Crystal & Symmetry & Method & Heat of formation [eV/atom] \\
\hline
PbVF7 & P-1 & r²SCAN+rVV10 & -2.9 \\
CrCo3 & Pm-3m & MACE-MPA-0 (machine-learned potential) & 0.0 \\
ZrNiPb & F-43m & DFT-r2SCAN & -0.5 \\
TiWS2Se2 & P-3m1 & r²SCAN+rVV10 & -1.0 \\